First-principles data

| formula | space group | case | theory | remark | result |
|---|---|---|---|---|---|
| PtAg5 | P-62m | (10-10) surface, 12.8 Å film | HSE06 | - | density of electronic states g(E) within roughly 0.2 eV on either side of the Fermi level 0.231 states/eV per atom |
| BaRhCuZn intermetallic | R3m, No. 160 | - | r²SCAN | - | electric field gradient Vzz at Cu 7.23 ×10²¹ V/m²; EFG asymmetry parameter η at the Cu site 0.00; magnitude of CQ(Cu) 38.4 MHz; highest ν_NQR(Cu) 19.2 MHz; electric field gradient Vzz at Zn 8.94 ×10²¹ V/m²; EFG asymmetry parameter η at the Zn site 0.00 |
| ScNiGe2 | R-3m | - | r²SCAN | - | partial DOS of Sc 3d states at EF per eV and Sc atom 0.66; partial DOS of Ni 3d states at EF per eV and Ni atom 0.32; partial DOS of Ge 4s states at EF per eV and Ge atom 0.008; partial DOS of Ge 4p states at EF per eV and Ge atom 0.19 |
| CsOH | Pnma, No. 62 | - | r²SCAN | - | electric field gradient Vzz at Cs 2.50 ×10²¹ V/m²; EFG asymmetry parameter η at the Cs site 0.56; magnitude of CQ(Cs) 0.208 MHz; highest ν_NQR(Cs) 0.043 MHz; electric field gradient Vzz at O 12.4 ×10²¹ V/m²; EFG asymmetry parameter η at the O site 0.04 |
| ruthenium rhodium zinc germanide RuRhZnGe | F4̄3m, No. 216 | - | r²SCAN | - | n(Ge 4s) per atom summed over filled states 1.3; band center ε_4s − EF of occupied Ge states -9.89 eV; n(Ge 4p) per atom summed over filled states 2.9; band center ε_4p − EF of occupied Ge states -4.64 eV |
| indium aluminum nitride InAl₇N₈ | Cm, No. 8 | vacancy on the nitrogen sublattice, site 4b at 0.03 0.27 0.19 | DD-RSH-CAM | further charges may be stable | emission bandwidth at 300 K for electron capture by a center of charge +2 0.60 eV |
| scandium tantalum niobium oxide ScTaNbO₆ | P4₂nm, No. 102 | - | r²SCAN and HSE06 | - | ε(0) 55.6 |
| TaPt₂Ag intermetallic | I4/mmm, No. 139 | - | PBEsol | - | lowest optical-branch frequency at the BZ center (negative for an imaginary mode) 120.5 cm-1; e-ph resistivity at 300 K (I ∥ ab) 29.29 μΩ cm; c-axis electron-phonon resistivity at 300 K 26.09 μΩ cm; total EPC strength λ 0.223; electron mean free path λ (300 K) 9.593 nm |
| MgGe₂O₅(100) surface | P1̄, No. 2 | O-terminated, with Mg beneath, from the bulk band edges | r²SCAN | - | CBM depth below vacuum 4.46 eV |
| ThPd₅Cd₂ intermetallic | Pbam, No. 55 | (100) surface | RPBE | - | surface energy per unit area 0.53 J m-2 |
| lithium aluminum selenide LiAlSe₂ | Pna2₁, No. 33 | hole carriers | HSE06 + SOC | - | Seebeck coefficient α for a doping density of 1e+18/cm³ at 300 K 501 μV K⁻¹; Seebeck coefficient α for a doping density of 1e+19/cm³ at 300 K 309 μV K⁻¹; Seebeck coefficient α for a doping density of 1e+20/cm³ at 300 K 154 μV K⁻¹; Seebeck coefficient α for a doping density of 1e+21/cm³ at 300 K 54 μV K⁻¹ |
| rubidium potassium cadmium phosphide RbKCd₂P₂ | P3̄m1, No. 164 | - | PBEsol | - | atomic volume 28.1 Å^3/atom |
| gallium aluminum phosphide Ga₃AlP₄ | P4̄m2, No. 115 | - | DD-r²SCANH | - | calculated band gap 2.32 eV |
| magnesium chromium selenide MgCrSe₂ | P4/mmm, No. 123 | - | r²SCAN | - | formation energy -1.07 eV/atom |
| CuV3O8 | Cm | - | r²SCAN | has imaginary modes | maximum imaginary frequency in the phonon spectrum (given as negative) -17 cm-1 |
| Ba₂Ir₃ intermetallic | Cmce, No. 64 | - | r²SCAN | - | elastic stiffness constant C11 158 GPa; elastic stiffness constant C12 55.0 GPa; elastic stiffness constant C13 84.2 GPa; elastic stiffness constant C22 84.1 GPa; elastic stiffness constant C23 50.1 GPa; elastic stiffness constant C33 126 GPa |
| Cd₂Os(CN)₆ | P3̄1m, No. 162 | Mössbauer hyperfine parameters of 189Os | r²SCAN | - | Os Mössbauer isomer shift with respect to the ¹⁸⁹Ir source -0.14 mm/s |
| NaGeO(OH)₃ | R3̄, No. 148 | - | r²SCAN+rVV10 | - | formation energy -1.51 eV/atom |
| tantalum tungsten molybdenum silicide TaW₂Mo₂Si₁₀ | I4/mmm, No. 139 | - | SevenNet-0 (machine-learned potential) | - | bulk modulus K 203 GPa |
| Mg₃PdGa₂Al₃ intermetallic | P6̄2m, No. 189 | - | SevenNet-0 (machine-learned potential) | - | bulk modulus K 68 GPa |
| Sn₂HfSiO₈ | C2/m, No. 12 | - | PBEsol | - | ε(0) 30.6 |
| HfVPt6 | P4/mmm | - | r²SCAN | - | imaginary dielectric function ε2 (interband only) at 0.5 eV 34; imaginary dielectric function ε2 (interband only) at 0.75 eV 34; imaginary dielectric function ε2 (interband only) at 1 eV 30; imaginary dielectric function ε2 (interband only) at 1.25 eV 27; imaginary dielectric function ε2 (interband only) at 1.5 eV 29; imaginary dielectric function ε2 (interband only) at 2 eV 33 |
| Gd3(SeO3)4F | P63mc | - | r²SCAN | - | ⟨V_Bader⟩(Gd) 13.8 Å3; ⟨V_Bader⟩(Se) 18.2 Å3; ⟨V_Bader⟩(O) 14.8 Å3; ⟨V_Bader⟩(F) 12.7 Å3 |
| calcium silver scandium fluoride CaAgScF₆ | P4₂nm, No. 102 | - | r²SCAN | - | CBM effective mass 0.69 m_e |